DFT results

1. Y2Cu(SO4)2(TeO3)2 (P-1), at 300 K: DFT-r2SCAN frequency below which heat is carried (50%) 51 cm-1, frequency below which heat is carried (90%) 215 cm-1
2. orthorhombic BaBiO2Cl (Cmcm), evaluated at temperature T = 600 K: DFT-r2SCAN frequency below which heat is carried (50%) 48 cm-1, frequency below which heat is carried (90%) 344 cm-1
3. Cu2InGaSe4 (I-4), at 300 K: DFT-r2SCAN frequency below which heat is carried (50%) 26 cm-1, frequency below which heat is carried (90%) 63 cm-1
4. cubic Ca6HfS8 (Fm-3m), evaluated at temperature T = 600 K: DFT-r2SCAN frequency below which heat is carried (50%) 59 cm-1, frequency below which heat is carried (90%) 180 cm-1
5. cubic HfCoAs (F-43m), evaluated at temperature T = 600 K: DFT-r2SCAN frequency below which heat is carried (50%) 74 cm-1, frequency below which heat is carried (90%) 192 cm-1
6. RbFe2Se3 (Cmcm), at 300 K: r²SCAN+rVV10 frequency below which heat is carried (50%) 45 cm-1, frequency below which heat is carried (90%) 189 cm-1
7. anti-CdI2-type Ti2O (P-3m1), evaluated at temperature T = 600 K: DFT-r2SCAN frequency below which heat is carried (50%) 166 cm-1, frequency below which heat is carried (90%) 303 cm-1
8. triclinic BaSc2(P2O7)2 (P-1), evaluated at temperature T = 600 K: DFT-r2SCAN frequency below which heat is carried (50%) 82 cm-1, frequency below which heat is carried (90%) 408 cm-1
9. 2H-AgCoO2 (P63/mmc), evaluated at temperature T = 600 K: r²SCAN+U frequency below which heat is carried (50%) 158 cm-1, frequency below which heat is carried (90%) 329 cm-1
10. tetragonal Sr2Ca2Sb2O (I4/mmm), evaluated at temperature T = 600 K: r²SCAN+rVV10 frequency below which heat is carried (50%) 54 cm-1, frequency below which heat is carried (90%) 190 cm-1
11. Al4(P2S6)3 (C2), at 300 K: r²SCAN+rVV10 frequency below which heat is carried (50%) 50 cm-1, frequency below which heat is carried (90%) 92 cm-1
12. Sr5CaS6 (C2/m), at 600 K: r²SCAN+rVV10 frequency below which heat is carried (50%) 53 cm-1, frequency below which heat is carried (90%) 121 cm-1
13. rhombohedral Y4AgBiS8 (R3m), evaluated at temperature T = 300 K: r²SCAN+rVV10 frequency below which heat is carried (50%) 28 cm-1, frequency below which heat is carried (90%) 112 cm-1
14. GaAlO3 (Pna21), at 600 K: DFT-r2SCAN frequency below which heat is carried (50%) 77 cm-1, frequency below which heat is carried (90%) 337 cm-1
15. orthorhombic Sr2YCu2AlO7 (Ima2), evaluated at temperature T = 300 K: DFT-r2SCAN frequency below which heat is carried (50%) 69 cm-1, frequency below which heat is carried (90%) 476 cm-1
16. Li2BaSiSe4 (I-42m), at 600 K: r²SCAN+rVV10 frequency below which heat is carried (50%) 45 cm-1, frequency below which heat is carried (90%) 95 cm-1